{"formula": "PbSn4Se5", "sg": "I4/mmm", "xc": "PET-OMAD-S (machine-learned potential)", "unit-cell volume [Å³]": 534.4, "number of atoms in the cell": 20}
{"formula": "Mg₂SSe", "sg": "P6₃mc", "xc": "PBEsol", "conventional cell volume [Å³]": 194.4, "number of formula units Z": 2, "volume per atom [Å³]": 24.30}